NbO₂ (niobium dioxide) (Imma, No. 74) was studied in GGA-PBEsol, where its cell volume V (Z = 4) equals 205.0 Å³.
Na₂In₂Se₃S (Cm, No. 8) was studied in PET-OMAD-S (machine-learned potential), where its cell volume V (16 atoms) equals 368.7 Å³.
Within r²SCAN+rVV10, lanthanum zinc antimonide (La₂ZnSb₄) (P-4m2, No. 115) is found to have a cell volume V (Z = 1) of 198.9 Å³.
GdCu3S3 (R-3) was studied in r²SCAN, where its cell volume V (hexagonal axes, Z = 6) equals 743.0 Å³.
Within revTPSS, the Ta-Ru-Cu compound Ta₃Ru₄Cu (Pmmm, No. 47) is found to have a cell volume V (Z = 1) of 118.4 Å³ and a volume per atom of 14.80 Å³.
Within r²SCAN, Na₂ZnSiO₄ (sodium zinc orthosilicate) (Pc, No. 7) is found to have a cell volume V of 199.2 Å³ and a number of atoms in the cell of 16.
the Pt-Au-In compound Pt₂AuIn (Pmmm, No. 47) was studied in r²SCAN, where its cell volume V equals 67.40 Å³, its number of formula units Z equals 1 and its volume per atom equals 16.85 Å³.
Within GAM, cobalt lithium zinc germanide (Co₈Li₃ZnGe₄) (I4/mmm, No. 139) is found to have a cell volume V of 361.1 Å³, a number of formula units Z of 2 and a volume per atom of 11.28 Å³.